Within r2SCAN meta-GGA, Sc8MnAl2 (space group No. 71) is found to have a cell volume (22 atoms) of 478.7 Å³ and a volume per atom of 21.76 Å³.
Within r2SCAN meta-GGA, In3Al4P7 (space group No. 160) is found to have a cell volume (hexagonal axes, Z = 3) of 952.0 Å³.
C6H8N2O4 (space group P21/c) was studied in r²SCAN+D4, where its cell volume (40 atoms) equals 389.3 Å³.
Sr3NbHf2O9 (space group No. 123) was studied in DFT (PBE), where its cell volume equals 208.9 Å³ and its number of atoms in the cell equals 15.
Cu3Sn2S2 (space group No. 166) was studied in DFT (PBEsol), where its cell volume (hexagonal axes) equals 360.1 Å³, its number of formula units Z equals 3 and its volume per atom equals 17.15 Å³.
CoAuAgIn2 (space group No. 156) was studied in DFT (PBEsol), where its cell volume equals 92.87 Å³ and its number of formula units Z equals 1.
auricupride (Cu3Au) was studied in vdW-DF-cx, where its cell volume equals 51.80 Å³ and its number of formula units Z equals 1.
Within HSE06 hybrid DFT, K2PdH2 (space group No. 139) is found to have a cell volume (10 atoms) of 212.2 Å³ and a volume per atom of 21.22 Å³.
Within r2SCAN meta-GGA, W2Rh2Pt (space group C2/c) is found to have a cell volume of 295.0 Å³ and a number of atoms in the cell of 20.
Ba4In2O7 (space group No. 63) was studied in r²SCAN+rVV10, where its cell volume equals 970.8 Å³ and its number of atoms in the cell equals 52.
Within r²SCAN0, orthorhombic bismuth orthotantalate is found to have a cell volume of 327.1 Å³, a number of formula units Z of 4 and a volume per atom of 13.63 Å³.
Within r2SCAN meta-GGA, Sc5Pt3 (space group No. 130) is found to have a cell volume (Z = 4) of 638.1 Å³.